{"compound": "monoclinic Cu2GeS3", "space_group": "Cc", "method": "PET-OMat-S+D3(BJ) (machine-learned potential)", "unit cell volume (24 atoms) [Å³]": 431.9}
{"compound": "AgGeTaO5", "space_group": "C2/c", "method": "r2SCAN meta-GGA", "unit cell volume (32 atoms) [Å³]": 420.8, "volume per atom [Å³]": 13.15}
{"compound": "ZrCuSn2", "space_group": "P4/nmm", "method": "DFT (PBE)", "unit cell volume (8 atoms) [Å³]": 162.8}
{"compound": "CsLuSnS4", "space_group": "R-3", "method": "r²SCAN+rVV10", "unit cell volume (hexagonal axes) [Å³]": 1427, "number of atoms in the cell": 42, "volume per atom [Å³]": 33.98}
{"compound": "ScAuGe", "space_group": "P63mc", "method": "r²SCAN+rVV10", "unit cell volume [Å³]": 110.5, "number of formula units Z": 2}
{"compound": "W2MoSe9", "space_group": "Cmmm", "method": "DFT (PBEsol)", "unit cell volume (Z = 2) [Å³]": 763.0, "volume per atom [Å³]": 31.79}
{"compound": "BaSrCa4P2Bi2", "space_group": "I4mm", "method": "DFT (PBEsol)", "unit cell volume [Å³]": 710.0, "number of formula units Z": 2, "volume per atom [Å³]": 35.50}
{"compound": "AuBeSb", "space_group": "P63mc", "method": "DFT (PBEsol)", "unit cell volume (Z = 2) [Å³]": 117.6, "volume per atom [Å³]": 19.60}
{"compound": "Ga6P3As2Sb", "space_group": "Cm", "method": "BLYP+D3", "unit cell volume [Å³]": 570.9, "number of formula units Z": 2}
{"compound": "Cu3Au2Sn", "space_group": "C2/m", "method": "r²SCAN+SOC", "unit cell volume (12 atoms) [Å³]": 185.9}
{"compound": "GaAl3As4", "space_group": "R3m", "method": "GFN1-xTB (tight binding)", "unit cell volume (hexagonal axes) [Å³]": 534.1, "number of formula units Z": 3}
{"compound": "BaSi6N8O", "space_group": "Imm2", "method": "r²SCAN+rVV10+SOC", "unit cell volume [Å³]": 379.8, "number of formula units Z": 2}
{"compound": "Na5CuO2Te", "space_group": "P4/mmm", "method": "r2SCAN meta-GGA", "unit cell volume [Å³]": 183.7, "number of formula units Z": 1}
{"compound": "B2 BeRh", "method": "DFT-LDA", "unit cell volume [Å³]": 20.41, "number of formula units Z": 1}
{"compound": "MnTe", "space_group": "Fm-3m", "method": "DFT (PBEsol)", "remark": "not the ground state", "unit cell volume [Å³]": 174.8, "number of atoms in the cell": 8}
{"compound": "Ba5In4Te4S7", "space_group": "Imm2", "method": "r²SCAN+rVV10", "unit cell volume [Å³]": 1264, "number of atoms in the cell": 40}
{"compound": "SrMg5P4", "space_group": "P-3m1", "method": "r2SCAN meta-GGA", "unit cell volume (Z = 1) [Å³]": 212.2}
{"compound": "NaHgPS4", "space_group": "I-4", "method": "DFT (PBEsol)", "unit cell volume (14 atoms) [Å³]": 368.4, "volume per atom [Å³]": 26.31}
{"compound": "RuCuAl4", "space_group": "R-3m", "method": "DFT-LDA", "unit cell volume (hexagonal axes, Z = 3) [Å³]": 285.5}
{"compound": "Au2In2Sn", "space_group": "P-3m1", "method": "rMS-RPBEl", "unit cell volume (Z = 1) [Å³]": 118.3}
{"compound": "K2PdPoSe", "space_group": "Imm2", "method": "vdW-DF-cx", "unit cell volume [Å³]": 303.8, "number of atoms in the cell": 10, "volume per atom [Å³]": 30.38}
{"compound": "Sr2CuSF3", "space_group": "P4/nmm", "method": "r2SCAN meta-GGA", "unit cell volume (Z = 2) [Å³]": 231.1}
{"compound": "TiTaPtAl5", "space_group": "Pmm2", "method": "HISS", "unit cell volume [Å³]": 123.5, "number of atoms in the cell": 8, "volume per atom [Å³]": 15.44}
{"compound": "Eu2SeTe", "space_group": "P4/mmm", "method": "DFT (PBEsol)", "unit cell volume [Å³]": 118.4, "number of formula units Z": 1, "volume per atom [Å³]": 29.60}